Computed values

Task: estimate the r2SCAN+rVV10 result for a randomly mixed alloy of Sc2Te2.25Se0.75 in Fddd.
Answer: ⟨dNN(Sc–Te)⟩ 2.91 Å and ⟨dNN(Sc–Se)⟩ 2.74 Å

Task: estimate the DFT-r2SCAN result for a randomly mixed alloy of YMgZn1−xAlx (x = 0.238) in P-62m.
Answer: ⟨dNN(Y–Zn)⟩ 3.09 Å, ⟨dNN(Y–Al)⟩ 3.13 Å, ⟨dNN(Mg–Zn)⟩ 2.85 Å and ⟨dNN(Mg–Al)⟩ 2.85 Å

Task: estimate the DFT-r2SCAN result for a randomly mixed alloy of LaPdxNi1−xGe2 (x = 0.5) in Cmcm.
Answer: ⟨dNN(Pd–Ge)⟩ 2.52 Å and ⟨dNN(Ni–Ge)⟩ 2.40 Å

Q: What does DFT-r2SCAN give for a random alloy of SrIn0.25Y1.75O4 in Pnma?
A: The ⟨dNN(In–O)⟩ is 2.24 Å and the ⟨dNN(Y–O)⟩ is 2.29 Å.